First-principles data

* rhombohedral CaGe(BO3)2 in R-3, 300 K: DFT (r2SCAN) phonon frequency at 50% of cumulative κ_lat (grain size 100 nm) 118 1/cm, phonon frequency at 90% of cumulative κ_lat (grain size 100 nm) 255 1/cm
* tetragonal SrRuP in P4/nmm: MACE-MPA-0 (machine-learned potential) compression modulus 54 GPa
* barylite-1O (BaBe2Si2O7), O-site N, Wyckoff site 2a, (x, y, z) = (0, 0.78, 0.41), atomic chemical potentials minimizing the defect formation energy: r2SCAN with HSE06 band edges formation energy ΔE_f with the Fermi level at the center of the bandgap 1.09 eV
* monoclinic Fe5Co2Al7 in P2/m, (30-2) surface plane: DFT (r2SCAN) specific surface energy 2.14 J m⁻²
* cubic SrPd4In in F-43m, neutral Pd-on-In antisite defect, calculated in a cell of 24 atoms: DFT (r2SCAN) density of states within about 0.4 eV of the Fermi energy 0.521 states/eV per atom
* FeP4 in C2221: DFT (r2SCAN) rms vibrational amplitude of iron along a single axis at T = 298 K 0.050 Å, rms vibrational amplitude of phosphorus along a single axis at T = 298 K 0.059 Å
* Cu2CdF8 in I422: r2SCAN shifted to the HSE06 gap long-wavelength refractive index 1.71, ε_∞ 2.93, optical constant n at 589 nm 1.77, optical anisotropy Δn in the long-wavelength limit 0.145, birefringence Δn at 589 nm 0.163, Abbe coefficient 18
* tetragonal Be2GeO4 in I-42d: DFT-PBEsol crystal density 4.22 g/cm3, formation energy with respect to competing phases 60 meV/atom; vs measured: Be2GeO4 (R-3): density = 3.868 g/cm³
* orthorhombic ZnAlF5·2H2O in Imma: DFT (r2SCAN) conduction-band Fröhlich electron–phonon coupling constant 4.06, binding energy of the electron polaron 239 meV, polaron mass for electrons 1.4 m0, hole polaron coupling constant (Froehlich alpha) 13.6, average longitudinal optical (LO) phonon energy 56 meV
* monoclinic C8H11ClCoN3O5P in C2/m: r2SCAN+rVV10 total magnetic moment per atom 0.10 μ_B/atom
* tetragonal SnMoO4 in I41md, 300 K: DFT (r2SCAN) lattice contribution to the thermal conductivity 27 W/(m K), phonon thermal conductivity of the isotopically pure crystal 28 W/(m K), lattice contribution to the thermal conductivity with 100 nm grains 14 W/(m K), lattice heat diffusivity 10 mm²/s, volumetric heat capacity at constant volume 2.67 MJ/(m³ K), specific-heat-weighted anharmonic phonon linewidth in percent of frequency 0.87
* Ag2AuCu5 in Cmmm: DFT (r2SCAN) density of states within about 0.4 eV of the Fermi energy 0.262 states/eV per atom
* orthorhombic Ti5CN4 in Immm, (010) surface plane, Ti5CN4 termination above Ti5CN4: DFT (r2SCAN) displacement of surface titanium atoms away from the middle of the slab -0.11 Å, displacement of surface carbon atoms away from the middle of the slab 0.07 Å, displacement of surface nitrogen atoms away from the middle of the slab 0.03 Å
* C20H18 in C2: hybrid DFT (HSE06) calculated smallest direct gap 4.06 eV, calculated energy gap including spin-orbit interaction 3.80 eV
* rhombohedral Li3Si9B36C in R3m: DFT (r2SCAN) mean Bader atomic volume of lithium 3.8 Å³, mean Bader atomic volume of silicon 13.4 Å³, mean Bader atomic volume of boron 9.3 Å³, mean Bader atomic volume of carbon 14.5 Å³
* Gd4GeO8 in Pnma, at 600 K: DFT (r2SCAN) lattice contribution to the thermal conductivity 1.6 W/(m K), phonon thermal conductivity of the isotopically pure crystal 1.6 W/(m K), lattice contribution to the thermal conductivity with 100 nm grains 1.5 W/(m K), lattice heat diffusivity 0.58 mm²/s, volumetric heat capacity at constant volume 2.75 MJ/(m³ K), specific-heat-weighted anharmonic phonon linewidth in percent of frequency 5.1
* ω-WB2, W-site Au, 1/16 substitution: DFT (r2SCAN) substitutional energy 4.00 eV
* Zr6ScGa2N3 in C2/m: HSEsol calculated energy band gap 0.00 eV
* AgGaSiSe4 in I-4: r2SCAN+rVV10 silicon electric field gradient (V_zz) -0.24 ×10²¹ V/m², electric field gradient asymmetry η at the silicon nucleus 0.00, selenium electric field gradient (V_zz) -23.8 ×10²¹ V/m², electric field gradient asymmetry η at the selenium nucleus 0.89
* SrCaTiNbO6 in F-43m: r2SCAN+U R at λ = 450 nm 8 %, R at λ = 550 nm 5 %, R at λ = 633 nm 1 %, R at λ = 650 nm 0.0 %
* tetragonal LaIrIn4Ga in P4/mmm: DFT (r2SCAN) formation energy from the elements -0.50 eV atom⁻¹
* PbCoRuO6 in P312: hybrid DFT (HSE06) largest magnitude of the magnetisation integrated over one Ru-centred atomic sphere 1.59 Bohr magnetons, largest magnitude of the magnetisation integrated over one O-centred atomic sphere 0.12 Bohr magnetons
* tetragonal Ba2TaO4 in I4/mmm: DFT (r2SCAN) unscreened intraband plasma energy 3.40 eV, lowest unscreened intraband plasma energy over electric-field directions 2.44 eV, lowest plasmon energy 1.96 eV, width of the transparent window on the high-energy side of the plasmon 3.04 eV, solar absorptance α_s (opaque) 56 %, visible light transmittance of a 10 nm film 95 %
* monoclinic BaMoO3(SeO3) in P21/c, (011) surface plane, O termination above a half layer of O and O, from the bulk band edges: hybrid DFT (HSE06) E_vac − E_CBM 3.27 eV
* MgZnS2 in P-4m2, holes: r2SCAN+SOC Seebeck coefficient at 600 K and a carrier concentration of 1e+18 cm⁻³ 739 μV/K, Seebeck coefficient at 600 K and a carrier concentration of 1e+19 cm⁻³ 541 μV/K, Seebeck coefficient at 600 K and a carrier concentration of 1e+20 cm⁻³ 344 μV/K, Seebeck coefficient at 600 K and a carrier concentration of 1e+21 cm⁻³ 162 μV/K
* CdI2-type TiTe2, uniaxial [11-20] strain of +1%: rVV10 density of states within about 0.2 eV of the Fermi energy 0.523 states/eV per atom, Fermi velocity averaged over the Fermi surface 3.663 10⁵ m/s, E(ε) − E(0) 0.548 meV/atom, uniaxial stress (tension positive) 0.622 GPa
* ZrGe2N4 in R-3m: HSE06+D3 calculated energy band gap 2.59 eV
* monoclinic YP5 in P21/m, neutral vacant P site, Wyckoff position 4f at (0.29, 0.53, 0.4), in the P-rich limit: DFT (r2SCAN) defect formation energy (no ionic relaxation) 2.31 eV
* tetragonal Ba2Pd4PtSb3 in P-4m2: DFT (r2SCAN) product of resistivity and electron mean free path along the least favourable axis 37.9 ×10⁻¹⁶ Ω m²
* V8O15 in P-1, +1.5% uniaxial strain along [010]: DFT-PBEsol density of states within about 0.4 eV of the Fermi energy 0.542 states/eV per atom, spin polarisation in the vicinity of the Fermi level 71.56 %, largest local magnetic moment (spin contribution) 1.102 Bohr magnetons, E(ε) − E(0) 2.054 meV/atom, uniaxial stress (tension positive) 4.647 GPa
* ScAlN2 in Pmc21, N vacancy, site 2a at 0 0.18 0.56: r2SCAN with HSE06 band edges ZPL for capture of a valence-band hole (initial charge state 0) 2.80 eV, lattice reorganization energy λ (h⁺ capture, initial q = 0) 0.57 eV, mean phonon energy of the q → q + 1 hole-capture transition with q = 0 63 meV, lower-bound estimate of the Huang–Rhys parameter S for hole trapping in charge state 0 9.0, classical activation energy for non-radiative capture of a hole by the defect with charge 0 2.18 eV, luminescence band maximum for radiative capture of a hole by the defect with charge 0 2.23 eV
* rhombohedral HgIn4P4S in R3m, 600 K: r2SCAN+rVV10 cubic anharmonicity of the forces at classical thermal amplitudes as a percentage of the harmonic term 26, percentage contribution of four-phonon processes to the scattering of heat-carrying phonons 37, percentage of lattice thermal conductivity from wave-like tunnelling 5